Calculated properties

r2SCAN+D3(BJ) run on AgAlGeSeS₃ [P1, triclinic] (remark: doubtful: it includes the strain energy of another functional's geometry) finished: alloy formation enthalpy from the I4̄ parent compounds AgAlGeSe₄ and AgAlGeS₄ = 2.908 meV/atom